Calculated properties

When the calcium cadmium gallium nitride CaCd2Ga2N4 [Cm] is calculated with GGA-PBEsol (remark: doubtful: the gap is so narrow that the bands may be inverted), the hole effective mass (harmonic mean over directions) is 0.183 m_0.
When the Ti-Pt-Zn compound TiPt2Zn [I4/mmm] is calculated with r²SCAN, the Fermi-level DOS projected onto Ti 3d orbitals (per eV per Ti atom) is 0.32, the Fermi-level DOS projected onto Pt 5d orbitals (per eV per Pt atom) is 0.070 and the Fermi-level DOS projected onto Zn 3d orbitals (per eV per Zn atom) is 0.003.
When the Ni-Ag-In compound NiAgIn2 [Imm2] is calculated with r²SCAN (remark: metallic, and in good metals electrons carry most of the heat), the B/G is 2.52, the longitudinal sound velocity is 3.78 km/s, the vt is 1.92 km/s, the average speed of sound is 2.16 km/s, the Debye temperature θD is 241 K and the minimal lattice thermal conductivity (k_min) is 0.60 W/m·K.
We ran r²SCAN on the W-Pd-Pt compound WPd6Pt2 [C2/m] and found that its reflectivity at 450 nm is 69 %, its reflectivity at 550 nm is 69 %, its reflectivity at 633 nm is 69 % and its reflectivity at 650 nm is 69 %.
When EuBr3·6H2O [P2/c] is calculated with r²SCAN+rVV10 shifted to the HSE06 gap, the computed energy difference ΔE (absorption onset minus band gap) is 0.02 eV, the direct absorption onset at α = 10 μm⁻¹ is 2.36 eV, the direct contribution to the absorption coefficient at 589 nm is 0.00 per μm and the ideal PCE at 0.5 μm absorber thickness (direct transitions only) is 17.4 %.
When HgAlCl5 [P-1] is calculated with r²SCAN+rVV10, the distance to the convex hull is 54 meV/atom, the atomization energy per atom is 2.95 eV/atom, the mass density is 3.42 g cm⁻³ and the SOC-corrected formation energy is -1.363 eV/atom.
We ran vdW-DF2 on the indium aluminum gallium telluride In2AlGaTe4 [C2] (remark: without LO-TO splitting) and found that its top zone-centre optical mode is 283 cm^-1.
We ran r²SCAN on the 193Ir Mössbauer spectrum of Cr-Ru-Ir compound Cr3RuIr4 [Pmma] and found that its mean isomer shift δ with respect to metallic iridium is 1.04 mm/s.